DFT results

crystal, symmetry, functional, result, lab value
NaGd2CuS4, Cmcm, r²SCAN, E above hull 9 meV atom⁻¹; atomisation energy per atom 4.94 eV per atom; mass per unit volume 4.95 g/cc, -
Pd₂Ba₆Ge, Fmmm, r2SCAN+rVV10, E above hull 77 meV atom⁻¹; atomisation energy per atom 3.34 eV per atom; mass per unit volume 5.05 g/cc, -
C₆H₆CrN₄S₂, P2₁2₁2₁, r2SCAN+rVV10, E above hull 267 meV atom⁻¹; atomisation energy per atom 4.75 eV per atom; mass per unit volume 1.71 g/cc, -
Ca5As3, P63/mcm, r2SCAN+rVV10, E above hull 0.0 meV atom⁻¹; atomisation energy per atom 3.86 eV per atom; mass per unit volume 3.39 g/cc, "density 3.42 g/cm³ (Mn5Si3 type, X-ray density, X-ray diffraction)"
In₂O₃, C2/m, r²SCAN, E above hull 87 meV atom⁻¹; atomisation energy per atom 4.43 eV per atom; mass per unit volume 6.99 g/cc, "In2O3 (cubic, Ia-3): cohesive energy 4.4626 eV per atom (0 K); In2O3 (phase not stated): density 7.179 g/cm³ (cubic)"
AgCs₄I₃, Cmmm, r2SCAN+rVV10, E above hull 94 meV atom⁻¹; atomisation energy per atom 2.59 eV per atom; mass per unit volume 3.81 g/cc; E_form (SOC) -1.247 eV per atom, -
CuNaKBr₄, P2₁/m, r2SCAN+U+rVV10, E above hull 58 meV atom⁻¹; mass per unit volume 3.71 g/cc, -
Sn₂PtNiTi₂, Pm, r²SCAN, E above hull 16 meV atom⁻¹; atomisation energy per atom 5.11 eV per atom; mass per unit volume 8.78 g/cc; E_form (SOC) -0.740 eV per atom, -